Calculated properties

Crystal & Space group & Theory & Result \\
\hline
KTlF4 & P-6 & r²SCAN & unit cell volume 245.3 Å³; number of atoms in the cell 18 \\
Zn3InPAs2 & P-6m2 & PET-OMat-S (machine-learned potential) & cell volume (Z = 1) 150.6 Å³ \\
monoclinic AlB$_5$N$_6$ & C2 & MACE-MPA-0 (machine-learned potential) & cell volume V 159.4 Å³; number of formula units Z 2; volume per atom 6.643 Å³ \\
trigonal LuO$_6$SbTi & P312 & SevenNet-0 (machine-learned potential) & cell volume V (Z = 1) 111.2 Å³; volume per atom 12.36 Å³ \\
L10 NiPt & P4/mmm & PBEsol & cell volume V 25.66 Å³; number of atoms in the cell 2; volume per atom 12.83 Å³ \\
rhombohedral BaF$_6$Si & R$\bar{3}$m & HSE06 & unit cell volume (hexagonal axes, Z = 3) 319.7 Å³; volume per atom 13.32 Å³ \\
Bi16AuZr15O56 & P1 & r²SCAN & unit cell volume 1306 Å³; number of atoms in the cell 88; volume per atom 14.84 Å³ \\
Na2NiIrH6 & Fm-3m & r²SCAN & cell volume 338.0 Å³; number of formula units Z 4 \\
orthorhombic Hg$_2$SSe$_2$Zn & Cmc2$_1$ & r²SCAN & cell volume V (Z = 4) 620.9 Å³ \\
NaLiLu2(NO3)8 & P1 & HSEsol & unit cell volume (36 atoms) 609.8 Å³; volume per atom 16.94 Å³ \\
rhombohedral Hf$_2$InN & R$\bar{3}$m & MACE-MPA-0 (machine-learned potential) & conventional cell volume (hexagonal axes) 201.2 Å³; number of atoms in the cell 12 \\
tetragonal AuNi$_2$Sn & P4/mmm & PBEsol & unit cell volume 56.96 Å³; number of formula units Z 1; volume per atom 14.24 Å³ \\
tetragonal As$_2$Nb$_3$ & P4/m & r²SCAN & cell volume V 344.9 Å³; number of formula units Z 4 \\
orthorhombic InKTe & Cmcm & r²SCAN & volume of the unit cell (Z = 4) 443.1 Å³ \\
hexagonal Co$_3$Ga$_2$Sr & P6/mmm & PET-OMat-S (machine-learned potential) & unit cell volume 94.98 Å³; number of atoms in the cell 6; volume per atom 15.83 Å³ \\
zircon-type O$_4$PrV & - & r²SCAN & cell volume V (24 atoms) 355.4 Å³; volume per atom 14.81 Å³ \\
trigonal SbSnTe & P$\bar{3}$m1 & r2SCAN+rVV10 & cell volume V (6 atoms) 194.6 Å³ \\
hexagonal CsN$_5$Zr$_4$ & P$\bar{6}$m2 & r2SCAN+rVV10 & cell volume V (Z = 1) 141.7 Å³ \\
monoclinic O$_7$Sb$_2$Zn$_2$ & C2/m & PBEsol & volume of the unit cell 316.7 Å³; number of atoms in the cell 22 \\
delta-NTi & - & PBEsol & cell volume (Z = 4) 74.33 Å³ \\
hcp Mg & P6$_3$/mmc & r2SCAN-L & conventional cell volume (2 atoms) 43.68 Å³ \\
monoclinic Ca$_5$Se$_6$Sr & C2/m & MS-B86bl & cell volume V 672.2 Å³; number of atoms in the cell 24; volume per atom 28.01 Å³ \\
tetragonal AlBa$_3$O$_5$ & I4/mcm & r²SCAN & unit cell volume (Z = 4) 609.8 Å³ \\
tetragonal GeMg$_4$Mn$_4$Si$_2$Sn & I4mm & PET-OMat-S (machine-learned potential) & volume of the unit cell 401.7 Å³; number of atoms in the cell 24 \\
FeN & I4/mmm & MACE-MPA-0 (machine-learned potential) & unit cell volume 34.14 Å³; number of formula units Z 2 \\
monoclinic AlIn$_2$NP$_2$ & Pm & MACE-MPA-0 (machine-learned potential) & unit cell volume (12 atoms) 239.8 Å³ \\
cubic F$_3$HgK & Pm$\bar{3}$m & HSE12s & cell volume V 92.04 Å³; number of atoms in the cell 5; volume per atom 18.41 Å³ \\
rhombohedral AlCoFe$_6$ & R$\bar{3}$m & r²SCAN & volume of the conventional unit cell (hexagonal axes, 24 atoms) 282.5 Å³ \\
cubic Cl$_6$CsNaRbY & F$\bar{4}$3m & SevenNet-0 (machine-learned potential) & unit-cell volume (40 atoms) 1281 Å³ \\
Ge2Si3C3Sn2 & R3m & PBEsol & cell volume (hexagonal axes, Z = 3) 498.4 Å³ \\
tetragonal CSe$_4$Y$_5$ & I4/m & r2SCAN+SOC & unit cell volume (Z = 2) 452.1 Å³ \\
Na3CuAgAuC6 & Cm & optB88-vdW & volume of the unit cell (24 atoms) 426.9 Å³; volume per atom 17.79 Å³ \\